Simulation summary

According to HSE06, BaHg2O2Cl2 (space group P4/mbm) has a calculated least direct gap of 3.12 eV, a calculated band gap with spin-orbit coupling of 2.98 eV and a calculated least direct gap with spin-orbit coupling of 2.98 eV. At the r2SCAN level, MgAl2O4 (magnesium aluminium oxide) (space group P3m1) shows a formation energy of -3.23 eV/atom. Experimentally, MgAl2O4 (spinel, Fd-3m) has a formation enthalpy of -2300.3 kJ/mol (298 K, internally consistent dataset, optimised value). According to DD-RSH-CAM, the O self-interstitial (O(i)) in Ba3(PO4)2 (tribasic barium phosphate) (space group R-3m) has a transition level above valence band (+2/+1) of 1.86 eV, a transition level below conduction band (+2/+1) of 7.20 eV, a transition level above valence band (+1/0) of 2.29 eV, a transition level below conduction band (+1/0) of 6.76 eV, a transition level above valence band (0/-1) of 4.54 eV and a transition level below conduction band (0/-1) of 4.51 eV. At the r²SCAN+rVV10 with HSE06 band edges level, the O self-interstitial (O(i)) in Hg2GeO4 (space group Fddd) (in equilibrium with the phases into which the crystal would decompose) (remark: further charges may be stable) shows a formation energy with Fermi level at valence band top (charge +2) of 1.42 eV, a formation energy with Fermi level at valence band top (charge +1) of 1.78 eV, a formation energy with Fermi level at valence band top (charge 0) of 2.62 eV, a formation energy with Fermi level at valence band top (charge -1) of 4.54 eV and a formation energy with Fermi level at valence band top (charge -2) of 6.32 eV.